Simulation summary

Q: What does mBEEF give for UFeGa (space group P$\bar{6}$2m, hexagonal) (remark: doubtful)?
A: The net magnetisation is 0.78 μB per formula unit.

Task: estimate the r2SCAN+rVV10 result for Ag2HgSnTe2S2 (space group P1, No. 1).
Answer: magnetic moment per formula unit 0.00 μB

Task: estimate the r2SCAN+rVV10 result for LiYSe$_2$ (space group R$\bar{3}$m, rhombohedral).
Answer: net magnetisation 0.00 μB per formula unit

Task: estimate the DFT-PBEsol result for CoNi3 (space group R-3m).
Answer: net magnetic moment 3.58 μB/formula unit

Q: What does DFT-HSE06 give for Gd7Cu16TaO32 (space group C2) (remark: the magnetic order is undecided)?
A: The magnetic moment is 59.00 μB/formula unit.

Task: estimate the SCAN result for Mn$_2$Pt$_2$SnSb (space group R3m, rhombohedral) (remark: another spin order may be lower).
Answer: total magnetic moment 8.02 μB per formula unit

Task: estimate the DFT-r2SCAN result for VCr (space group Pm$\bar{3}$m, cubic).
Answer: net moment 0.71 μB/formula unit

Q: What does r2SCAN+rVV10 give for Au$_3$I$_2$Br (space group Cmme, orthorhombic)?
A: The net magnetisation is 0.00 μB per formula unit.

Q: What does DFT-r2SCAN give for Cs$_{12}$Ag$_5$BiAuTa$_5$Te$_{20}$Se$_4$ (space group F222, orthorhombic)?
A: The magnetic moment per formula unit is 0.00 μB.

Q: What does DFT-r2SCAN give for inverse spinel Mn2FeO4 (space group Imma)?
A: The net moment m per formula unit is 0.00 μB.

Q: What does DFT-r2SCAN give for Mn$_4$InAlB$_4$ (space group Cmmm, orthorhombic) (remark: another spin order may be lower)?
A: The net magnetic moment is 10.62 μB/formula unit.

Q: What does DFT-r2SCAN give for CoMnNiO$_4$ (space group Imma, orthorhombic)?
A: The magnetic moment per formula unit is 2.00 μB.